Computed values

NbSc₃N₄ in P6₃/mmc by PET-MAD, harmonic, on a structure that the potential relaxed and DFT didn't => first phononic band gap edge ratio from a machine-learned interatomic potential (upper/lower, 1 when there is no gap) 1, zero-point vibrational energy (ZPVE) from a machine-learning interatomic potential 72.8 meV/atom, harmonic lattice entropy at 298 K from ML force field phonons 118.4 J/(mol K)
Co3Si5 in R-3m by PET-MAD, harmonic, on a structure that the potential relaxed and DFT didn't => first phononic band gap edge ratio from a machine-learned interatomic potential (upper/lower, 1 when there is no gap) 1.06, zero-point vibrational energy (ZPVE) from a machine-learning interatomic potential 52.8 meV/atom, harmonic lattice entropy at 298 K from ML force field phonons 165.6 J/(mol K)
Pt₄Si in Cmmm by a learned potential, harmonic, on a structure that the potential relaxed and DFT didn't => first phononic band gap edge ratio from a machine-learned interatomic potential (upper/lower, 1 when there is no gap) 1.61, zero-point vibrational energy (ZPVE) from a machine-learning interatomic potential 30.1 meV/atom, harmonic lattice entropy at 298 K from ML force field phonons 182.0 J/(mol K)
Ca15SnC16N32 in R3m by a learned potential, harmonic, on a structure that the potential relaxed and DFT didn't => first phononic band gap edge ratio from a machine-learned interatomic potential (upper/lower, 1 when there is no gap) 1.58, zero-point vibrational energy (ZPVE) from a machine-learning interatomic potential 101.6 meV/atom, harmonic lattice entropy at 298 K from ML force field phonons 1158 J/(mol K)
CoMgSb₆ in P1̄ by PET-MAD, harmonic, on a structure that the potential relaxed and DFT didn't => first phononic band gap edge ratio from a machine-learned interatomic potential (upper/lower, 1 when there is no gap) 1.05, zero-point vibrational energy (ZPVE) from a machine-learning interatomic potential 25.3 meV/atom, harmonic lattice entropy at 298 K from ML force field phonons 318.4 J/(mol K)
Ni₂NbAs₃ in P6̄m2 by PET-MAD, harmonic, on a structure that the potential relaxed and DFT didn't => first phononic band gap edge ratio from a machine-learned interatomic potential (upper/lower, 1 when there is no gap) 1, zero-point vibrational energy (ZPVE) from a machine-learning interatomic potential 32.6 meV/atom, harmonic lattice entropy at 298 K from ML force field phonons 189.0 J/(mol K)
SrGaSn5 in Cmc21 by PET-MAD, harmonic, on a structure that the potential relaxed and DFT didn't => first phononic band gap edge ratio from a machine-learned interatomic potential (upper/lower, 1 when there is no gap) 1.04, zero-point vibrational energy (ZPVE) from a machine-learning interatomic potential 20.6 meV/atom, harmonic lattice entropy at 298 K from ML force field phonons 309.4 J/(mol K)
Ti₃SiO in Cmcm, element: Si by a learned potential, harmonic, on a structure that the potential relaxed and DFT didn't => first phononic band gap edge ratio from a machine-learned interatomic potential (upper/lower, 1 when there is no gap) 1.07, zero-point vibrational energy (ZPVE) from a machine-learning interatomic potential 57.8 meV/atom, harmonic lattice entropy at 298 K from ML force field phonons 95.5 J/(mol K), centroid of the Si partial VDOS from a machine-learned force field (MLFF) 339 cm^-1, rms displacement of Si along one axis at 298 K from a machine-learned potential 0.064 Å
LuBiO3 in R3c by a learned potential, harmonic, on a structure that the potential relaxed and DFT didn't => first phononic band gap edge ratio from a machine-learned interatomic potential (upper/lower, 1 when there is no gap) 1.04, zero-point vibrational energy (ZPVE) from a machine-learning interatomic potential 52.2 meV/atom, harmonic lattice entropy at 298 K from ML force field phonons 131.5 J/(mol K)
NbSr₂Na₃O₆ in Fddd by a learned potential, harmonic, on a structure that the potential relaxed and DFT didn't => first phononic band gap edge ratio from a machine-learned interatomic potential (upper/lower, 1 when there is no gap) 1.04, zero-point vibrational energy (ZPVE) from a machine-learning interatomic potential 53.9 meV/atom, harmonic lattice entropy at 298 K from ML force field phonons 271 J/(mol K)
Zn₂SrO₃ in Cmc2₁ by a learned potential, harmonic, on a structure that the potential relaxed and DFT didn't => first phononic band gap edge ratio from a machine-learned interatomic potential (upper/lower, 1 when there is no gap) 1.13, zero-point vibrational energy (ZPVE) from a machine-learning interatomic potential 55.3 meV/atom, harmonic lattice entropy at 298 K from ML force field phonons 143.4 J/(mol K)
ReV₅N₃ in Cm by a learned potential, harmonic, on a structure that the potential relaxed and DFT didn't => first phononic band gap edge ratio from a machine-learned interatomic potential (upper/lower, 1 when there is no gap) 1.41, zero-point vibrational energy (ZPVE) from a machine-learning interatomic potential 68.1 meV/atom, harmonic lattice entropy at 298 K from ML force field phonons 165.6 J/(mol K)
Al₃LiNa₈F₁₈ in P3 by a learned potential, harmonic, on a structure that the potential relaxed and DFT didn't => first phononic band gap edge ratio from a machine-learned interatomic potential (upper/lower, 1 when there is no gap) 1.17, zero-point vibrational energy (ZPVE) from a machine-learning interatomic potential 55.2 meV/atom, harmonic lattice entropy at 298 K from ML force field phonons 687 J/(mol K)
W₂NiO₇ in P1̄ by PET-OMat, harmonic, on a structure that the potential relaxed and DFT didn't => first phononic band gap edge ratio from a machine-learned interatomic potential (upper/lower, 1 when there is no gap) 1, zero-point vibrational energy (ZPVE) from a machine-learning interatomic potential 71.0 meV/atom, harmonic lattice entropy at 298 K from ML force field phonons 187 J/(mol K)
Cu₃V₅Nb₂ in Pmma by PET-OMat, harmonic, on a structure that the potential relaxed and DFT didn't => first phononic band gap edge ratio from a machine-learned interatomic potential (upper/lower, 1 when there is no gap) 1, zero-point vibrational energy (ZPVE) from a machine-learning interatomic potential 34.4 meV/atom, harmonic lattice entropy at 298 K from ML force field phonons 304 J/(mol K)
CrSi₃ in Pmma by PET-OMat, harmonic, on a structure that the potential relaxed and DFT didn't => first phononic band gap edge ratio from a machine-learned interatomic potential (upper/lower, 1 when there is no gap) 1, zero-point vibrational energy (ZPVE) from a machine-learning interatomic potential 56.5 meV/atom, harmonic lattice entropy at 298 K from ML force field phonons 78.8 J/(mol K)
WLaSr₃N₅ in P1̄ by PET-MAD, harmonic, on a structure that the potential relaxed and DFT didn't => first phononic band gap edge ratio from a machine-learned interatomic potential (upper/lower, 1 when there is no gap) 1.13, zero-point vibrational energy (ZPVE) from a machine-learning interatomic potential 54.3 meV/atom, harmonic lattice entropy at 298 K from ML force field phonons 258 J/(mol K)
palladium aluminate (PdAl2O4) in P2/m by PET-MAD, harmonic, on a structure that the potential relaxed and DFT didn't => first phononic band gap edge ratio from a machine-learned interatomic potential (upper/lower, 1 when there is no gap) 1, zero-point vibrational energy (ZPVE) from a machine-learning interatomic potential 83.7 meV/atom, harmonic lattice entropy at 298 K from ML force field phonons 98.0 J/(mol K)
BiAu₃CaF₂ in P2₁/m by a learned potential, harmonic, on a structure that the potential relaxed and DFT didn't => first phononic band gap edge ratio from a machine-learned interatomic potential (upper/lower, 1 when there is no gap) 1, zero-point vibrational energy (ZPVE) from a machine-learning interatomic potential 29.4 meV/atom, harmonic lattice entropy at 298 K from ML force field phonons 272.3 J/(mol K)
TiAlScO₅ in Pnma by PET-MAD, harmonic, on a structure that the potential relaxed and DFT didn't => first phononic band gap edge ratio from a machine-learned interatomic potential (upper/lower, 1 when there is no gap) 1.04, zero-point vibrational energy (ZPVE) from a machine-learning interatomic potential 76.8 meV/atom, harmonic lattice entropy at 298 K from ML force field phonons 119.2 J/(mol K)
Y2NbO5 in C2/m by PET-MAD, harmonic, on a structure that the potential relaxed and DFT didn't => first phononic band gap edge ratio from a machine-learned interatomic potential (upper/lower, 1 when there is no gap) 1.01, zero-point vibrational energy (ZPVE) from a machine-learning interatomic potential 62.2 meV/atom, harmonic lattice entropy at 298 K from ML force field phonons 153.6 J/(mol K)
Y5N in R-3m by a learned potential, harmonic, on a structure that the potential relaxed and DFT didn't => first phononic band gap edge ratio from a machine-learned interatomic potential (upper/lower, 1 when there is no gap) 1.034, zero-point vibrational energy (ZPVE) from a machine-learning interatomic potential 31.1 meV/atom, harmonic lattice entropy at 298 K from ML force field phonons 209.4 J/(mol K)
In₄Ag₈La in I4/mcm, element: La by a learned potential, harmonic, on a structure that the potential relaxed and DFT didn't => first phononic band gap edge ratio from a machine-learned interatomic potential (upper/lower, 1 when there is no gap) 1, zero-point vibrational energy (ZPVE) from a machine-learning interatomic potential 19.8 meV/atom, harmonic lattice entropy at 298 K from ML force field phonons 578 J/(mol K), centroid of the La partial VDOS from a machine-learned force field (MLFF) 56 cm^-1, rms displacement of La along one axis at 298 K from a machine-learned potential 0.138 Å
Ag24Sb7PS32 in Cm by a learned potential, harmonic, on a structure that the potential relaxed and DFT didn't => first phononic band gap edge ratio from a machine-learned interatomic potential (upper/lower, 1 when there is no gap) 1.08, zero-point vibrational energy (ZPVE) from a machine-learning interatomic potential 32.5 meV/atom, harmonic lattice entropy at 298 K from ML force field phonons 2528 J/(mol K)
CdBe2O3 in Pca21 by PET-MAD, harmonic, on a structure that the potential relaxed and DFT didn't => first phononic band gap edge ratio from a machine-learned interatomic potential (upper/lower, 1 when there is no gap) 1, zero-point vibrational energy (ZPVE) from a machine-learning interatomic potential 90.0 meV/atom, harmonic lattice entropy at 298 K from ML force field phonons 84.0 J/(mol K)
HfCu₄O₄ in Pcca by PET-MAD, harmonic, on a structure that the potential relaxed and DFT didn't => first phononic band gap edge ratio from a machine-learned interatomic potential (upper/lower, 1 when there is no gap) 1.36, zero-point vibrational energy (ZPVE) from a machine-learning interatomic potential 54.0 meV/atom, harmonic lattice entropy at 298 K from ML force field phonons 238.5 J/(mol K)
TaLaCa₂O₆ in Pc by a learned potential, harmonic, on a structure that the potential relaxed and DFT didn't => first phononic band gap edge ratio from a machine-learned interatomic potential (upper/lower, 1 when there is no gap) 1.02, zero-point vibrational energy (ZPVE) from a machine-learning interatomic potential 60.0 meV/atom, harmonic lattice entropy at 298 K from ML force field phonons 215 J/(mol K)
SnBiYO₆ in P321 by PET-MAD, harmonic, on a structure that the potential relaxed and DFT didn't => first phononic band gap edge ratio from a machine-learned interatomic potential (upper/lower, 1 when there is no gap) 1.16, zero-point vibrational energy (ZPVE) from a machine-learning interatomic potential 64.0 meV/atom, harmonic lattice entropy at 298 K from ML force field phonons 180.9 J/(mol K)
Ti₂CN₄ in P3̄m1 by PET-MAD, harmonic, on a structure that the potential relaxed and DFT didn't => first phononic band gap edge ratio from a machine-learned interatomic potential (upper/lower, 1 when there is no gap) 1.12, zero-point vibrational energy (ZPVE) from a machine-learning interatomic potential 96.9 meV/atom, harmonic lattice entropy at 298 K from ML force field phonons 105.7 J/(mol K)
BiZr₂Sc in Cmcm by a learned potential, harmonic, on a structure that the potential relaxed and DFT didn't => first phononic band gap edge ratio from a machine-learned interatomic potential (upper/lower, 1 when there is no gap) 1, zero-point vibrational energy (ZPVE) from a machine-learning interatomic potential 25.5 meV/atom, harmonic lattice entropy at 298 K from ML force field phonons 151.6 J/(mol K)
Na2MgMnF6 in P21/c by a learned potential, harmonic, on a structure that the potential relaxed and DFT didn't => first phononic band gap edge ratio from a machine-learned interatomic potential (upper/lower, 1 when there is no gap) 1, zero-point vibrational energy (ZPVE) from a machine-learning interatomic potential 48.1 meV/atom, harmonic lattice entropy at 298 K from ML force field phonons 246 J/(mol K)
NbNiLaSrO₆ in P2₁/m by a learned potential, harmonic, on a structure that the potential relaxed and DFT didn't => first phononic band gap edge ratio from a machine-learned interatomic potential (upper/lower, 1 when there is no gap) 1.02, zero-point vibrational energy (ZPVE) from a machine-learning interatomic potential 59.8 meV/atom, harmonic lattice entropy at 298 K from ML force field phonons 216 J/(mol K)